First-principles data

We ran r2SCAN+rVV10 on Cu₂As₄S₃Cl₂ in No. 11 and found that its copper electric field gradient (Vzz) is 2.98 ×10²¹ V/m², its (Vxx − Vyy)/Vzz at the Cu site is 0.41, its abs(CQ) for Cu is 15.9 MHz and its highest Cu NQR frequency is 8.15 MHz.
We ran DFT (r2SCAN) on ZrCs₂Ge₃O₉ in No. 176 and found that its cesium electric field gradient (Vzz) is 10.6 ×10²¹ V/m², its (Vxx − Vyy)/Vzz at the Cs site is 0.00, its abs(CQ) for Cs is 0.883 MHz, its highest Cs NQR frequency is 0.189 MHz, its zirconium electric field gradient (Vzz) is -2.95 ×10²¹ V/m² and its (Vxx − Vyy)/Vzz at the Zr site is 0.00.
We ran DFT (r2SCAN) on Zn₃LaP₃ in No. 176 and found that its lanthanum electric field gradient (Vzz) is -12.3 ×10²¹ V/m², its (Vxx − Vyy)/Vzz at the La site is 0.00, its abs(CQ) for La is 61.5 MHz, its highest La NQR frequency is 13.2 MHz, its zinc electric field gradient (Vzz) is 11.8 ×10²¹ V/m² and its (Vxx − Vyy)/Vzz at the Zn site is 0.10.
When AlZn₃Mg₂ in No. 166 is calculated with DFT (r2SCAN), the magnesium electric field gradient (Vzz) is 0.12 ×10²¹ V/m², the (Vxx − Vyy)/Vzz at the Mg site is 0.00, the abs(CQ) for Mg is 0.586 MHz, the highest Mg NQR frequency is 0.176 MHz, the zinc electric field gradient (Vzz) is -0.93 ×10²¹ V/m² and the (Vxx − Vyy)/Vzz at the Zn site is 0.30.
We ran DFT (r2SCAN) on InPtSr₂ in No. 38 and found that its indium electric field gradient (Vzz) is 9.38 ×10²¹ V/m², its (Vxx − Vyy)/Vzz at the In site is 0.20, its abs(CQ) for In is 175 MHz and its highest In NQR frequency is 29.1 MHz.
When Pd₈Co in No. 139 is calculated with DFT (r2SCAN), the cobalt electric field gradient (Vzz) is 0.27 ×10²¹ V/m², the (Vxx − Vyy)/Vzz at the Co site is 0.00, the abs(CQ) for Co is 2.76 MHz and the highest Co NQR frequency is 0.592 MHz.
We ran DFT (r2SCAN) on V₂RuCsO₈ in No. 12 and found that its cesium electric field gradient (Vzz) is -5.31 ×10²¹ V/m², its (Vxx − Vyy)/Vzz at the Cs site is 0.27, its abs(CQ) for Cs is 0.440 MHz, its highest Cs NQR frequency is 0.094 MHz, its ruthenium electric field gradient (Vzz) is 1.19 ×10²¹ V/m² and its (Vxx − Vyy)/Vzz at the Ru site is 0.36.
When Na₃BP₂ in No. 14 is calculated with DFT (r2SCAN), the boron electric field gradient (Vzz) is -3.04 ×10²¹ V/m², the (Vxx − Vyy)/Vzz at the B site is 0.06, the abs(CQ) for B is 2.98 MHz and the highest B NQR frequency is 1.49 MHz.